First-principles data

Task: estimate the r2SCAN+rVV10 result for Cd₂BeTe₃ [No. 136].
Answer: E_f -0.42 eV per atom

Q: What does DFT (r2SCAN) give for Sc₈CSe₃S₄ [No. 166]?
A: The E_f is -1.86 eV per atom.